Simulation summary

KHfF5 in Immm was studied in r2SCAN meta-GGA, where its cohesive energy with spin-orbit coupling equals 5.40 eV/atom. triclinic C₁₆H₂₆Cl₄N₂O₈Pt in P1̄ was studied in r2SCAN+rVV10, where its cohesive energy with spin-orbit coupling equals 4.42 eV/atom. Within r2SCAN+rVV10, orthorhombic Cl₂F₆KOs in Pmmn is found to have a cohesive energy with spin-orbit coupling of 3.61 eV/atom. Within r2SCAN meta-GGA, tetragonal CaO₄W in I4₁/amd is found to have a cohesive energy with spin-orbit coupling of 6.32 eV/atom. orthorhombic IrNaO₃ in Cmcm was studied in r2SCAN meta-GGA, where its cohesive energy with spin-orbit coupling equals 4.42 eV/atom. rhombohedral La₂MgO₆Pt in R3̄ was studied in r2SCAN meta-GGA, where its cohesive energy with spin-orbit coupling equals 5.91 eV/atom. orthorhombic C₂HfN₄ in Pbcn was studied in r2SCAN meta-GGA, where its cohesive energy with spin-orbit coupling equals 6.40 eV/atom. orthorhombic AlCl₈Ta in Cmcm was studied in r2SCAN+rVV10, where its cohesive energy with spin-orbit coupling equals 3.90 eV/atom. cubic FeSiW in F4̄3m was studied in r2SCAN meta-GGA, where its cohesive energy with spin-orbit coupling equals 5.76 eV/atom. tetragonal C₄N₄PtZn in P4₂/mcm was studied in r2SCAN meta-GGA, where its cohesive energy with spin-orbit coupling equals 5.53 eV/atom. monoclinic F₂O₃Os in P2₁/c was studied in r2SCAN+rVV10, where its cohesive energy with spin-orbit coupling equals 4.45 eV/atom. orthorhombic H₅IrNa₂ in Pnma was studied in r2SCAN meta-GGA, where its cohesive energy with spin-orbit coupling equals 2.92 eV/atom. RbCa2Ta3O10 in P4/mmm was studied in r2SCAN meta-GGA, where its cohesive energy with spin-orbit coupling equals 6.63 eV/atom. Within r2SCAN meta-GGA, tetragonal Hf₃O₈Si in I4̄2m is found to have a cohesive energy with spin-orbit coupling of 7.35 eV/atom.